Simulation summary

Calculations on NaLiCaZrF₈ (No. 5) with r²SCAN+U, scaled to measurement yield a photoluminescence (PL) emission energy of divalent manganese from r2SCAN with a Hubbard U correction of 2.34 eV.

Calculations on a N atom occupying an O lattice site in SrGaTaO₅ (No. 15) (8f site at (0.1, 0.2, 0.6)) with r²SCAN with HSE06 band edges yield a ZPL position for electron capture by a center of charge 0 of 3.23 eV, a Franck–Condon shift for electron capture at charge 0 of 1.39 eV, an average phonon energy for electron capture in charge state 0 of 55 meV, a lower bound on the Huang–Rhys factor S for electron capture in charge state 0 of 25.6, a classical ΔE_b for nonradiative electron capture at charge 0 of 0.61 eV and a vertical emission energy for radiative electron capture by the 0 state of 1.84 eV.

With LDA, we obtain for Y₃Se₂SF₃ (No. 155) a hole effective mass m_h* harmonically averaged over directions of 0.464 m0 and an YSeF–YSF mixing energy (P6̄m2 endmembers as reference) of 6.407 meV/atom.

With r²SCAN+rVV10, we obtain for Ba₅PdSe₄ (No. 139) a barium 5p occupation number per atom of 6.0, a Ba 5p-band center vs. VBM (occupied states) of -13.13 eV, a palladium 4d occupation number per atom of 9.8, a Pd 4d-band center vs. VBM (occupied states) of -1.68 eV, a selenium 4p occupation number per atom of 5.5 and a Se 4p-band center vs. VBM (occupied states) of -2.07 eV.

Calculations on Ba₂Hf₇O₁₆ (No. 148) with r²SCAN shifted to the HSE06 gap yield a n(E ⊥ c) at 589 nm of 2.04 and a n (E ∥ c, λ = 589 nm) of 2.09.

With r²SCAN+U shifted to the HSE06 gap, we obtain for CsVP₂O₇ (No. 14) a direct-transition absorption onset at α = 1 × 10⁴ cm⁻¹ of 3.12 eV, a calculated excess of the optical onset over the energy gap of 0.08 eV, a direct-transition absorption onset at α = 10 × 10⁴ cm⁻¹ of 5.06 eV, a coefficient of direct absorption for 589 nm light of 0.00 per μm and a theoretical maximum power conversion efficiency of a 0.5 μm thick solar cell from direct absorption of 2.7 %.

Calculations on holes in Hg₂ZnTe₃ (No. 9) with HSE06 + SOC yield a S at carrier concentration 1e+18 cm⁻³ and T = 900 K of -61 μV/K, a S at carrier concentration 1e+19 cm⁻³ and T = 900 K of 343 μV/K, a S at carrier concentration 1e+20 cm⁻³ and T = 900 K of 204 μV/K and a S at carrier concentration 1e+21 cm⁻³ and T = 900 K of 75 μV/K.

With HSE06, we obtain for CrNb₂O₆ (No. 15) a calculated VBM–CBM gap of 2.76 eV.

Calculations on niobium arsenide (No. 109) with r2SCAN (remark: may be too low, without LO-TO splitting) yield a maximum phonon frequency of 292 1/cm.

With r2SCAN, we obtain for HfTaGa₆ (No. 123) a bulk resistivity times mean free path along the axis where the product is largest of 35.4 ×10⁻¹⁶ Ω m².

With r²SCAN+U, we obtain for CsBa2Ti2F11 (I-4m2) an electric field gradient V_zz at Cs of -8.99 ×10²¹ V/m², a cesium electric field gradient (EFG) asymmetry parameter of 0.00, a Cs quadrupolar coupling constant C_Q (absolute value) of 0.746 MHz, a highest zero-field quadrupole resonance frequency of the Cs nuclei of 0.160 MHz, an electric field gradient V_zz at Ti of 8.91 ×10²¹ V/m² and a titanium electric field gradient (EFG) asymmetry parameter of 0.28.

Calculations on a neutral Pd vacancy in orthorhombic palladium disulfide (Pd-rich) with r²SCAN+rVV10 yield a formation energy of 1.29 eV.

Calculations on F vacancy in Nb2OF8 (P2/c) (site 4g at 0.46 0.1 0.08) with r²SCAN+rVV10 with HSE06 band edges yield a zero-phonon line for hole capture in charge state 0 of 4.74 eV, a relaxation energy for hole capture in charge state 0 of 0.75 eV, a mean energy of the phonons coupled to hole capture by a centre of charge 0 of 64 meV, a Huang–Rhys factor (lower bound) for hole capture in the 0 charge state of 11.8, a classical activation energy for non-radiative capture of a hole by the defect with charge 0 of 5.30 eV and an emission maximum assuming radiative hole capture by a center of charge 0 of 3.99 eV.

Calculations on Y2MgCo2 (P4/mbm) with r2SCAN yield an yttrium 4d occupation number per atom of 2.4, an occupied Y 4d band centre relative to E_F of -1.77 eV, a cobalt 3d occupation number per atom of 7.9 and an occupied Co 3d band centre relative to E_F of -2.00 eV.

With r²SCAN+U+rVV10 and HSE06, we obtain for vacancy-ordered double perovskite cesium hexachlorotungstate(IV) a frequency ω of the strongest infrared-active mode of 297 1/cm, a highest infrared intensity among the vibrational modes of 652 km/mol, a summed IR intensity ΣI_IR of 920 km/mol and a largest ω_LO among the polar modes of 321 1/cm.

With r²SCAN+rVV10, we obtain for Na₃HgAs (No. 11) an energy separation between the two highest valence bands of 0.16 eV.